First-principles data

TaMoW3 in I4mm / DFT (PBEsol) / enthalpy of formation: -0.1 eV per atom
TiSe2 (0001) (P-3m1) on a GaPO4 (0001) (P3121) substrate / r2SCAN+rVV10 / shortest distance across the interface: 2.51 angstrom / interfacial dipole: -1.22 eV
Ca2NiTeO6 in P21/c / r2SCAN+U / occupation n_2p per O atom: 5.2 / centre of gravity of the occupied O 2p states with respect to the top of the valence band: -2.24 eV
Al2SbP in I-42d / phonons at Γ and the response to a field (r2SCAN+rVV10) / low-frequency dielectric constant used as input to AMSET: 10.9 / effective polar phonon frequency in energy units: 52 meV
spinel ZnGa2O4 in Fd-3m, external pressure of 1.5 GPa / PET-MAD-S 1.6 (machine-learned potential) / volume: 10 Å3/atom
KSi3As3 in Pbam / r2SCAN meta-GGA / modulus of rigidity: 21 GPa / modulus of elasticity: 51 GPa
Ag4Co in Ibam / PBEsol+DMFT / max. long-lived d moment (PM state): 1.417 Bohr magnetons / instantaneous d-shell moment (maximum over sites): 1.748 Bohr magnetons / mass enhancement factor: 5.233
InAsSe3 in Cmc21, Se vacancy, site 4a at 0 0.08 0.34 / r2SCAN+rVV10 with HSE06 band edges (remark: further charges may be stable) / E_ZPL (electron capture, initial charge +1): 0.75 eV / dFC (electron capture, initial charge state +1): 0.49 eV / mean phonon energy Eph for capture of an electron by the +1 charge state: 9 meV / lower-bound Huang-Rhys factor for capture of an electron by the defect with charge +1: 52.5 / configuration-coordinate crossing-point barrier for electron capture by the +1 charge state: 0.03 eV
Cd6S5Se in P-3m1 / MACE-MPA-0 (machine-learned potential) / enthalpy of formation: -0.5 eV per atom
Ni2HfSb in P63/mmc / r2SCAN meta-GGA / interband part of Im ε(ω) at a photon energy of 3 eV: 16 / interband part of Im ε(ω) at a photon energy of 5 eV: 13
PtAuSb4 in P21/c / r2SCAN meta-GGA / density of states at the Fermi energy: 0.42 per eV per atom
Ag2ZnSnS4 in I-42m, (001) plane strained biaxially by +1.5%, remaining dimensions unchanged / BEEF-vdW / E_strain: 3.138 meV atom⁻¹ / mean in-plane stress (negative in compression): 1.454 GPa
La8Ir3PTe3 in R-3m / r2SCAN+rVV10 / energy above the convex hull: 94 meV atom⁻¹ / E_coh per atom: 5.76 eV per atom / density ρ: 7.33 g/cc / SOC-corrected formation energy: -1.234 eV per atom
Sr4FeNbO8 in Cmmm, at 300 K / r2SCAN+U / phonon frequency below which 50% of the heat is carried for a grain size of 100 nm: 163 cm^-1 / phonon frequency below which 90% of the heat is carried for a grain size of 100 nm: 383 cm^-1
AgCu2O2(SO4)2 in C2/m, (10-1) slab, outermost layer a half-occupied layer of Ag, subsurface O / r2SCAN meta-GGA / average surface stress (fxx + fyy)/2 (positive in tension): -0.8 N/m
Ti2W3Mo5Re4 in P4/mmm, (217) slab / DFT (PBEsol) / γ_surf: 3.5 J/m²
Mg6PdAu2 in P-3m1 / r2SCAN meta-GGA / Pd 4d projected DOS at the Fermi level (states/eV per Pd atom): 0.14 / Au 5d projected DOS at the Fermi level (states/eV per Au atom): 0.041
Ba(OH)Cl·4H2O in P-1 / HSE06 hybrid DFT / theoretical energy band gap: 6.4 eV
Ba(N3)Cl in P21/m / r2SCAN meta-GGA / C11: 88.8 GPa / C12: 29.3 GPa / C13: 21.6 GPa / C22: 58.7 GPa / C23: 27.6 GPa / C33: 51.6 GPa
Mn2Al5 in P63/mmc / r2SCAN meta-GGA / plasma frequency: 1.97 eV / root mean square (RMS) electron velocity on the Fermi surface: 2.80 ×10⁵ m/s / bulk resistivity × electron mean free path: 40.5 ×10⁻¹⁶ Ω m² / min. plasma freq.: 1.92 eV / largest principal plasma frequency: 2.05 eV / ρ0λ along the best axis: 36.1 ×10⁻¹⁶ Ω m²
Gd2Ni3Si5 in Ibam / r2SCAN meta-GGA / log-log slope of magnetic moment versus volume: 0.01 / bulk modulus B: 140 GPa
Co2Sn3 in P63/mmc / r2SCAN meta-GGA / bulk modulus B: 94 GPa
Tl2CaO4 in Cmcm / r2SCAN meta-GGA / C44: 47.2 GPa / C55: 30.9 GPa / C66: 49.5 GPa
Ti6Sc2N in P-3m1 / HSE03 / theoretical energy band gap: 0.0 eV